DFT results

With an optimally tuned hybrid (PBE-based, with a spin-orbit correction), we obtain for vacancy-ordered double perovskite HfCs₂Br₆ a computed lowest direct band gap minus fundamental band gap from the optimally tuned hybrid of 0.00 eV.
Calculations on In₄CdI₂Br₄ [P4/mnc] with an optimally tuned hybrid (PBE-based, with a spin-orbit correction) yield a computed lowest direct band gap minus fundamental band gap from the optimally tuned hybrid of 0.00 eV.
With an optimally tuned hybrid (PBE-based, with a spin-orbit correction), we obtain for MgIn₂Se₄ (magnesium indium selenide) [P4̄2m] a computed lowest direct band gap minus fundamental band gap from the optimally tuned hybrid of 0.00 eV.
With an optimally tuned hybrid (PBE-based, with a spin-orbit correction), we obtain for Rb2MgH4 [Pnma] a computed lowest direct band gap minus fundamental band gap from the optimally tuned hybrid of 0.03 eV.